Calculated properties

1. BaTe2 (space group I4/mcm): r2SCAN cell volume (Z = 4) 474.6 Å³
2. Nb3O2N (space group #123): SOGGA volume of the conventional unit cell 73.30 Å³, number of atoms in the cell 6
3. WMo3N4 (space group C2/m): SevenNet-0 (machine-learned potential) volume of the conventional unit cell (16 atoms) 163.9 Å³, volume per atom 10.24 Å³
4. Ca2InVO6 (space group #14): PBE unit-cell volume 247.2 Å³, number of formula units Z 2, volume per atom 12.36 Å³
5. Mg2Zn3STe4 (space group #160): r2SCAN unit cell volume (hexagonal axes) 858.7 Å³, number of formula units Z 3, volume per atom 28.62 Å³
6. In2SbGaAlAs5 (space group #8): r2SCAN conventional cell volume (20 atoms) 535.8 Å³
7. Ni2IBr3 (space group P-3m1): r²SCAN+U+rVV10 unit cell volume 305.3 Å³, number of formula units Z 2, volume per atom 25.44 Å³
8. CdAlSbS (space group #160): optB86b-vdW unit cell volume (hexagonal axes, Z = 3) 330.3 Å³, volume per atom 27.52 Å³
9. Li2Mn3Fe2O10 (space group #8): r²SCAN+U unit cell volume 337.3 Å³, number of formula units Z 2
10. NaLiScMnSe4 (space group P2/m): PBEsol unit cell volume (Z = 1) 164.2 Å³
11. Hg3Se2Te (space group #156): LDA conventional cell volume 180.1 Å³, number of atoms in the cell 6
12. Nb3MoMn8Sn4 (space group #221): r2SCAN volume of the conventional unit cell (16 atoms) 263.5 Å³, volume per atom 16.47 Å³